cubic Na₆CdBr₂Cl₆ (No. 225) by r2SCAN+rVV10 -> Vzz(Cl) 4.05 ×10²¹ V/m², Cl-site field-gradient asymmetry parameter 0.00, modulus of the chlorine nuclear quadrupole coupling e²Qq/h 8.00 MHz, highest nuclear quadrupole resonance frequency of chlorine 4.00 MHz
LaZnAl3 (I-4m2) by DFT (r2SCAN) -> Vzz(La) 4.47 ×10²¹ V/m², La-site field-gradient asymmetry parameter 0.00, modulus of the lanthanum nuclear quadrupole coupling e²Qq/h 22.3 MHz, highest nuclear quadrupole resonance frequency of lanthanum 4.77 MHz, Vzz(Zn) -3.73 ×10²¹ V/m², Zn-site field-gradient asymmetry parameter 0.00
hexagonal RuBe₂ (No. 194) by DFT (r2SCAN) -> Vzz(Ru) -0.32 ×10²¹ V/m², Ru-site field-gradient asymmetry parameter 0.00, modulus of the ruthenium nuclear quadrupole coupling e²Qq/h 3.56 MHz, highest nuclear quadrupole resonance frequency of ruthenium 1.07 MHz
orthorhombic TiMo₃B₄ (No. 38) by DFT (r2SCAN) -> Vzz(Ti) -0.69 ×10²¹ V/m², Ti-site field-gradient asymmetry parameter 0.81, modulus of the titanium nuclear quadrupole coupling e²Qq/h 4.13 MHz, highest nuclear quadrupole resonance frequency of titanium 0.823 MHz
monoclinic Nb₂WSeS₅ (No. 8) by r2SCAN+rVV10 -> Vzz(Nb) -5.95 ×10²¹ V/m², Nb-site field-gradient asymmetry parameter 0.20, modulus of the niobium nuclear quadrupole coupling e²Qq/h 46.0 MHz, highest nuclear quadrupole resonance frequency of niobium 7.65 MHz, Vzz(W) -18.8 ×10²¹ V/m², W-site field-gradient asymmetry parameter 0.11
Ca2Mg3Pt2In (Cm) by DFT (r2SCAN) -> Vzz(In) -5.33 ×10²¹ V/m², In-site field-gradient asymmetry parameter 0.24, modulus of the indium nuclear quadrupole coupling e²Qq/h 99.4 MHz, highest nuclear quadrupole resonance frequency of indium 16.5 MHz
W2MnB2 (P4/mbm) by DFT (r2SCAN) -> Vzz(B) -0.27 ×10²¹ V/m², B-site field-gradient asymmetry parameter 0.36, modulus of the boron nuclear quadrupole coupling e²Qq/h 0.265 MHz, highest nuclear quadrupole resonance frequency of boron 0.135 MHz
monoclinic La₄Bi₂AsN₂ (No. 12) by r2SCAN+rVV10 -> Vzz(Bi) 74.0 ×10²¹ V/m², Bi-site field-gradient asymmetry parameter 0.84, modulus of the bismuth nuclear quadrupole coupling e²Qq/h 755 MHz, highest nuclear quadrupole resonance frequency of bismuth 118 MHz, Vzz(As) 3.95 ×10²¹ V/m², As-site field-gradient asymmetry parameter 0.78
cubic Ti₃In (No. 221) by DFT (r2SCAN) -> Vzz(Ti) -1.39 ×10²¹ V/m², Ti-site field-gradient asymmetry parameter 0.00, modulus of the titanium nuclear quadrupole coupling e²Qq/h 8.31 MHz, highest nuclear quadrupole resonance frequency of titanium 1.78 MHz, Vzz(In) 0.00 ×10²¹ V/m²
monoclinic HfZrTiNiPd₃As₄ (No. 6) by DFT (r2SCAN) -> Vzz(Hf) -7.92 ×10²¹ V/m², Hf-site field-gradient asymmetry parameter 0.03, modulus of the hafnium nuclear quadrupole coupling e²Qq/h 646 MHz, highest nuclear quadrupole resonance frequency of hafnium 138 MHz, Vzz(Zr) -4.68 ×10²¹ V/m², Zr-site field-gradient asymmetry parameter 1
V2MnFe (P4/mmm) by DFT (r2SCAN) -> Vzz(V) -0.02 ×10²¹ V/m², Vzz(Mn) 0.21 ×10²¹ V/m², Mn-site field-gradient asymmetry parameter 0.00, modulus of the manganese nuclear quadrupole coupling e²Qq/h 1.67 MHz, highest nuclear quadrupole resonance frequency of manganese 0.501 MHz, Vzz(Fe) -0.13 ×10²¹ V/m²
cubic Cu₃AlTe₄ (No. 215) by DFT (r2SCAN) -> Vzz(Cu) 0.26 ×10²¹ V/m², Cu-site field-gradient asymmetry parameter 0.00, modulus of the copper nuclear quadrupole coupling e²Qq/h 1.36 MHz, highest nuclear quadrupole resonance frequency of copper 0.681 MHz, Vzz(Al) 0.00 ×10²¹ V/m², Vzz(Te) 10.3 ×10²¹ V/m²
Ag2MgSiSe4 (I-42m) by r2SCAN+rVV10 -> Vzz(Si) 0.23 ×10²¹ V/m², Si-site field-gradient asymmetry parameter 0.00, Vzz(Se) 26.2 ×10²¹ V/m², Se-site field-gradient asymmetry parameter 0.16
V2FeRh5 (Pbam) by DFT (r2SCAN) -> Vzz(V) -0.52 ×10²¹ V/m², V-site field-gradient asymmetry parameter 0.30, modulus of the vanadium nuclear quadrupole coupling e²Qq/h 0.649 MHz, highest nuclear quadrupole resonance frequency of vanadium 0.138 MHz, Vzz(Fe) 3.43 ×10²¹ V/m², Fe-site field-gradient asymmetry parameter 0.42
tetragonal ordered TiFeCoIn₀.₅Ga₀.₅ (No. 115) by DFT (r2SCAN) -> Vzz(In) 1.39 ×10²¹ V/m², In-site field-gradient asymmetry parameter 0.00, modulus of the indium nuclear quadrupole coupling e²Qq/h 25.9 MHz, highest nuclear quadrupole resonance frequency of indium 4.31 MHz, Vzz(Ga) 0.66 ×10²¹ V/m², Ga-site field-gradient asymmetry parameter 0.00
orthorhombic SrCoIn₄ (No. 63) by DFT (r2SCAN) -> Vzz(Sr) 2.96 ×10²¹ V/m², Sr-site field-gradient asymmetry parameter 0.20, modulus of the strontium nuclear quadrupole coupling e²Qq/h 21.9 MHz, highest nuclear quadrupole resonance frequency of strontium 3.63 MHz, Vzz(Co) -1.51 ×10²¹ V/m², Co-site field-gradient asymmetry parameter 0.30
monoclinic Ba₂P₇I (No. 11) by r2SCAN+rVV10 -> Vzz(I) -6.20 ×10²¹ V/m², I-site field-gradient asymmetry parameter 0.28, modulus of the iodine nuclear quadrupole coupling e²Qq/h 103 MHz, highest nuclear quadrupole resonance frequency of iodine 30.5 MHz
monoclinic Mg₃RhGa₄ (No. 12) by DFT (r2SCAN) -> Vzz(Rh) 5.96 ×10²¹ V/m², Rh-site field-gradient asymmetry parameter 0.09
orthorhombic GdCuSnSe₃ (No. 63) by DFT (r2SCAN) -> Vzz(Gd) -2.44 ×10²¹ V/m², Gd-site field-gradient asymmetry parameter 0.75, modulus of the gadolinium nuclear quadrupole coupling e²Qq/h 74.8 MHz, highest nuclear quadrupole resonance frequency of gadolinium 40.8 MHz, Vzz(Cu) 0.94 ×10²¹ V/m², Cu-site field-gradient asymmetry parameter 0.10
orthorhombic Ni₈Si₂As (No. 71) by DFT (r2SCAN) -> Vzz(Si) -0.63 ×10²¹ V/m², Si-site field-gradient asymmetry parameter 0.70, Vzz(As) -2.91 ×10²¹ V/m², As-site field-gradient asymmetry parameter 0.83, modulus of the arsenic nuclear quadrupole coupling e²Qq/h 21.8 MHz, highest nuclear quadrupole resonance frequency of arsenic 12.1 MHz
hexagonal Zr₅InBi₃ (No. 193) by DFT (r2SCAN) -> Vzz(In) 7.01 ×10²¹ V/m², In-site field-gradient asymmetry parameter 0.00, modulus of the indium nuclear quadrupole coupling e²Qq/h 131 MHz, highest nuclear quadrupole resonance frequency of indium 21.8 MHz, Vzz(Bi) -5.13 ×10²¹ V/m², Bi-site field-gradient asymmetry parameter 0.34
rhombohedral SbAs₃ (No. 160) by r2SCAN+rVV10 -> Vzz(Sb) -9.20 ×10²¹ V/m², Sb-site field-gradient asymmetry parameter 0.00, modulus of the antimony nuclear quadrupole coupling e²Qq/h 121 MHz, highest nuclear quadrupole resonance frequency of antimony 36.2 MHz
monoclinic TlCuPSe₃ (No. 14) by DFT (r2SCAN) -> Vzz(P) -0.30 ×10²¹ V/m², P-site field-gradient asymmetry parameter 0.67
Y3Co2Ge4 (C2/m) by DFT (r2SCAN) -> Vzz(Co) 3.94 ×10²¹ V/m², Co-site field-gradient asymmetry parameter 0.88, modulus of the cobalt nuclear quadrupole coupling e²Qq/h 40.0 MHz, highest nuclear quadrupole resonance frequency of cobalt 7.86 MHz